Simulation summary

When cubic Si(100) covered by tetragonal NbP(001), fit 3 is calculated with r2SCAN+rVV10, the shortest interfacial contact distance is 2.42 angstrom. We ran r2SCAN+rVV10 on I4/mmm Mn3Ga(001) on R-3 MnTiO3(01-12) and found that its shortest interfacial contact distance is 1.99 angstrom and its interface dipole is 0.60 eV. We ran r2SCAN+rVV10 on fcc Cu(110) covered by tetragonal NbAs(001), fit 4 and found that its shortest interfacial contact distance is 2.54 angstrom. When cubic CrN(100) covered by cubic Fe(100) is calculated with r2SCAN+rVV10, the shortest interfacial contact distance is 1.93 angstrom and the interface dipole is 0.168 eV. We ran r2SCAN+rVV10 on cubic GaP(100) covered by tetragonal ZnGeP2(100), fit 2 and found that its shortest interfacial contact distance is 2.31 angstrom. When hexagonal AlN(0001)A covered by rhombohedral Ti8C5(0001), fit 2 is calculated with r2SCAN+rVV10, the shortest interfacial contact distance is 1.95 angstrom and the interface dipole is -0.683 eV. When I4/mmm ZrAl3(101) on R-3m RbTbS2(10-14) is calculated with r2SCAN+rVV10, the shortest interfacial contact distance is 2.41 angstrom and the interface dipole is 1.42 eV. We ran r2SCAN+rVV10 on Pm-3m ScPd3(111) on R-3m Bi2Se3(0001) and found that its shortest interfacial contact distance is 2.51 angstrom and its interface dipole is -0.112 eV. When cubic PbSe(100) covered by orthorhombic perovskite BaTiO3(100) is calculated with r2SCAN+rVV10, the shortest interfacial contact distance is 3.33 angstrom. When P-4m2 InGaAs2(001) [zincblende (100)] on Fm-3m CrN(100) is calculated with r2SCAN+rVV10, the shortest interfacial contact distance is 1.98 angstrom. We ran r2SCAN+rVV10 on orthorhombic AlGaN2(100) [wurtzite (11-20)] covered by antifluorite Ir2P(110) and found that its shortest interfacial contact distance is 2.10 angstrom and its interface dipole is 0.715 eV. When SiO2(110) (I-42d) covered by cubic ZnS(110) is calculated with r2SCAN+rVV10, the shortest interfacial contact distance is 1.87 angstrom. We ran r2SCAN+rVV10 on cubic MgS(100) covered by hexagonal C(0001) and found that its shortest interfacial contact distance is 3.49 angstrom and its interface dipole is -0.320 eV. We ran r2SCAN+rVV10 on cubic Si(100) covered by cubic YIr2(100) and found that its shortest interfacial contact distance is 2.30 angstrom and its interface dipole is -0.86 eV. We ran r2SCAN+rVV10 on hexagonal MoSe2(0001) covered by face-centered cubic Al(111) and found that its shortest interfacial contact distance is 3.14 angstrom and its interface dipole is -0.35 eV. We ran r2SCAN+rVV10 on orthorhombic MgB7(001) covered by 1T-PtTe2(0001) and found that its shortest interfacial contact distance is 2.27 angstrom and its interface dipole is 0.60 eV. We ran r2SCAN+rVV10 on orthorhombic Sb2Se3(100) covered by TiSi2(001) (Fddd) and found that its shortest interfacial contact distance is 2.35 angstrom and its interface dipole is -0.89 eV. We ran r2SCAN+rVV10 on PbFCl-type NdSF(001) covered by body-centered cubic Ta(110) and found that its shortest interfacial contact distance is 2.50 angstrom and its interface dipole is 0.32 eV. We ran r2SCAN+rVV10 on hexagonal MoS2(0001) covered by monoclinic CuAl(11-2) and found that its shortest interfacial contact distance is 2.29 angstrom and its interface dipole is -0.365 eV. We ran r2SCAN+rVV10 on orthorhombic Cs2Se3(010) covered by pyrite CoS2(100) and found that its shortest interfacial contact distance is 3.47 angstrom and its interface dipole is 2.12 eV. We ran r2SCAN+rVV10 on cubic AlAs(100) covered by B3 BeTe(100), fit 2 and found that its shortest interfacial contact distance is 2.24 angstrom. We ran r2SCAN+rVV10 on cubic ScNiSb(110) covered by tetragonal ZrAl3(101) and found that its shortest interfacial contact distance is 2.24 angstrom and its interface dipole is 0.843 eV. We ran r2SCAN+rVV10 on R-3m Y2C(0001) on Fm-3m Cs2SnCl6(111) and found that its shortest interfacial contact distance is 2.85 angstrom and its interface dipole is 0.66 eV. When trigonal Ge2Sb2Te5(0001) covered by cubic NiAl(110) is calculated with r2SCAN+rVV10, the shortest interfacial contact distance is 2.50 angstrom and the interface dipole is 0.52 eV. We ran r2SCAN+rVV10 on cubic OsSi(100) covered by trigonal NiTe2(0001) and found that its shortest interfacial contact distance is 2.54 angstrom and its interface dipole is -0.191 eV. We ran r2SCAN+rVV10 on cubic CoAl2O4(110) covered by tetragonal Pt2Si(112) and found that its shortest interfacial contact distance is 1.73 angstrom and its interface dipole is 0.85 eV. We ran r2SCAN+rVV10 on orthorhombic Ba2ZnAs2(010) covered by cubic LaSn3(100) and found that its shortest interfacial contact distance is 3.29 angstrom and its interface dipole is 1.02 eV. When cubic SrTiO3(110) covered by tetragonal NbP(001) is calculated with r2SCAN+rVV10, the shortest interfacial contact distance is 1.94 angstrom. When R-3m Bi3Se4(0001) on R-3m Bi2Se3(0001) is calculated with r2SCAN+rVV10, the shortest interfacial contact distance is 3.62 angstrom and the interface dipole is -0.43 eV. We ran r2SCAN+rVV10 on Im-3m Nb(110) on F-43m BAs(110) and found that its shortest interfacial contact distance is 2.37 angstrom and its interface dipole is -0.143 eV. We ran r2SCAN+rVV10 on Fm-3m VH2(111) on P63mc AlN(10-10) and found that its shortest interfacial contact distance is 2.02 angstrom and its interface dipole is 0.517 eV. We ran r2SCAN+rVV10 on cubic TiN(100) covered by trigonal Sc2C(0001) and found that its shortest interfacial contact distance is 2.24 angstrom and its contact potential difference V_CPD is 1.19 eV.